Calculated properties

Task: estimate the r2SCAN result for BaSr7MnTi7O24 (R3m).
Answer: unit cell volume (hexagonal axes) 1430 Å³ and number of formula units Z 3

Q: What does r2SCAN give for TaRh (P4/mmm)?
A: The unit cell volume (2 atoms) is 31.20 Å³.